compound; symmetry; functional; result
Au3In2Sn2; C2/m, monoclinic; r²SCAN; "mean Bader basin volume (Au) 24.9 Å³; mean Bader basin volume (In) 20.1 Å³; mean Bader basin volume (Sn) 25.5 Å³"
MnNiPdAu; I-4m2, tetragonal; r²SCAN; "mean Bader basin volume (Mn) 10.6 Å³; mean Bader basin volume (Ni) 11.9 Å³; mean Bader basin volume (Pd) 16.3 Å³; mean Bader basin volume (Au) 18.8 Å³"
ScZnAl2; Ama2, orthorhombic; r²SCAN; "mean Bader basin volume (Sc) 11.6 Å³; mean Bader basin volume (Zn) 18.9 Å³; mean Bader basin volume (Al) 18.3 Å³"
Sc3IrO6; R-3; r²SCAN; "mean Bader basin volume (Sc) 8.7 Å³; mean Bader basin volume (Ir) 14.1 Å³; mean Bader basin volume (O) 12.9 Å³"
Sn2SbSe6; C2/m, monoclinic; r²SCAN+rVV10; "mean Bader basin volume (Sn) 16.7 Å³; mean Bader basin volume (Sb) 19.6 Å³; mean Bader basin volume (Se) 30.9 Å³"
SrPtIn4; Pmma, orthorhombic; r²SCAN; "mean Bader basin volume (Sr) 20.6 Å³; mean Bader basin volume (Pt) 25.8 Å³; mean Bader basin volume (In) 25.6 Å³"
MoFe5; F-43m, cubic; r²SCAN; "mean Bader basin volume (Mo) 15.6 Å³; mean Bader basin volume (Fe) 11.9 Å³"
BaSn(OH)6; P21/c, monoclinic; r²SCAN; "mean Bader basin volume (Ba) 24.7 Å³; mean Bader basin volume (Sn) 10.0 Å³; mean Bader basin volume (O) 16.2 Å³; mean Bader basin volume (H) 2.2 Å³"
RbGeBr2Cl; P4/mmm, tetragonal; r²SCAN+rVV10; "mean Bader basin volume (Rb) 30.8 Å³; mean Bader basin volume (Ge) 16.0 Å³; mean Bader basin volume (Br) 37.6 Å³; mean Bader basin volume (Cl) 32.4 Å³"
GaTeS3; P21/c, monoclinic; r²SCAN+rVV10; "mean Bader basin volume (Ga) 11.9 Å³; mean Bader basin volume (Te) 27.0 Å³; mean Bader basin volume (S) 28.9 Å³"
BaNi3P3; Pm-3n, cubic; r²SCAN; "mean Bader basin volume (Ba) 24.1 Å³; mean Bader basin volume (Ni) 13.3 Å³; mean Bader basin volume (P) 19.1 Å³"
Pd5Cu4Ga; P4/mmm, tetragonal; r²SCAN; "mean Bader basin volume (Pd) 15.8 Å³; mean Bader basin volume (Cu) 11.0 Å³; mean Bader basin volume (Ga) 11.1 Å³"
boron subarsenide (B6As); -; r²SCAN; "mean Bader basin volume (B) 7.7 Å³; mean Bader basin volume (As) 18.6 Å³"
Y4Ni3Pd; Pmm2, orthorhombic; r²SCAN; "mean Bader basin volume (Y) 16.7 Å³; mean Bader basin volume (Ni) 23.6 Å³; mean Bader basin volume (Pd) 27.5 Å³"
ordered Rh2ZnSn0.5Ge0.5; P4/mmm, tetragonal; r²SCAN; "mean Bader basin volume (Rh) 16.3 Å³; mean Bader basin volume (Zn) 10.5 Å³; mean Bader basin volume (Sn) 14.9 Å³; mean Bader basin volume (Ge) 12.4 Å³"
Sc2ZnB2; Cmmm, orthorhombic; r²SCAN; "mean Bader basin volume (Sc) 10.6 Å³; mean Bader basin volume (Zn) 21.4 Å³; mean Bader basin volume (B) 12.3 Å³"
C24H32N4O6; P-1, triclinic; r²SCAN+rVV10; "mean Bader basin volume (C) 8.3 Å³; mean Bader basin volume (H) 5.6 Å³; mean Bader basin volume (O) 17.2 Å³; mean Bader basin volume (N) 14.1 Å³"
La2Pd4Al3Ge; P-4m2; r²SCAN; "mean Bader basin volume (La) 21.9 Å³; mean Bader basin volume (Pd) 26.1 Å³; mean Bader basin volume (Al) 9.9 Å³; mean Bader basin volume (Ge) 18.6 Å³"
AgAu; Pmma, orthorhombic; r²SCAN; "mean Bader basin volume (Ag) 15.8 Å³; mean Bader basin volume (Au) 19.1 Å³"
Na3ScCr2O6; C2/m; r²SCAN+U; "mean Bader basin volume (Na) 7.6 Å³; mean Bader basin volume (Sc) 8.1 Å³; mean Bader basin volume (Cr) 8.0 Å³; mean Bader basin volume (O) 13.5 Å³"
LaB2C2; P4/mbm; r²SCAN; "mean Bader basin volume (La) 20.0 Å³; mean Bader basin volume (B) 3.8 Å³; mean Bader basin volume (C) 15.3 Å³"
CH3Br; Cmc21, orthorhombic; r²SCAN+rVV10; "mean Bader basin volume (C) 10.6 Å³; mean Bader basin volume (H) 6.1 Å³; mean Bader basin volume (Br) 34.4 Å³"
Ti5Al2Sn; I4/mmm, tetragonal; r²SCAN; "mean Bader basin volume (Ti) 13.8 Å³; mean Bader basin volume (Al) 19.7 Å³; mean Bader basin volume (Sn) 27.7 Å³"
Ta2NbMo3; P4/mmm, tetragonal; r²SCAN; "mean Bader basin volume (Ta) 15.6 Å³; mean Bader basin volume (Nb) 15.0 Å³; mean Bader basin volume (Mo) 17.9 Å³"
Ag2InGaTe4; I-4; r²SCAN+rVV10; "mean Bader basin volume (Ag) 25.3 Å³; mean Bader basin volume (In) 24.6 Å³; mean Bader basin volume (Ga) 18.2 Å³; mean Bader basin volume (Te) 40.2 Å³"
Ag2PS3; P21/c, monoclinic; r²SCAN; "mean Bader basin volume (Ag) 21.0 Å³; mean Bader basin volume (P) 11.3 Å³; mean Bader basin volume (S) 25.2 Å³"
Cs3SrCu2(SCN)7; I-42m; r²SCAN; "mean Bader basin volume (Cs) 38.3 Å³; mean Bader basin volume (Sr) 17.2 Å³; mean Bader basin volume (Cu) 14.3 Å³; mean Bader basin volume (C) 11.1 Å³; mean Bader basin volume (N) 20.9 Å³; mean Bader basin volume (S) 28.3 Å³"
TlSnBr2F; P21/m, monoclinic; r²SCAN+rVV10; "mean Bader basin volume (Tl) 29.4 Å³; mean Bader basin volume (Sn) 22.2 Å³; mean Bader basin volume (Br) 35.0 Å³; mean Bader basin volume (F) 15.1 Å³"
SrLaNi2Sn4; Amm2, orthorhombic; r²SCAN; "mean Bader basin volume (Sr) 19.5 Å³; mean Bader basin volume (La) 24.1 Å³; mean Bader basin volume (Ni) 17.4 Å³; mean Bader basin volume (Sn) 28.3 Å³"
CsZn4Sb3O12; R3, rhombohedral; r²SCAN; "mean Bader basin volume (Cs) 27.5 Å³; mean Bader basin volume (Zn) 10.2 Å³; mean Bader basin volume (Sb) 9.2 Å³; mean Bader basin volume (O) 13.4 Å³"
Sr2AlGe; Amm2, orthorhombic; r²SCAN; "mean Bader basin volume (Sr) 22.8 Å³; mean Bader basin volume (Al) 33.8 Å³; mean Bader basin volume (Ge) 44.3 Å³"
TaNbVO6; P-31c, trigonal; r²SCAN+U; "mean Bader basin volume (Ta) 9.0 Å³; mean Bader basin volume (Nb) 9.1 Å³; mean Bader basin volume (V) 9.1 Å³; mean Bader basin volume (O) 12.2 Å³"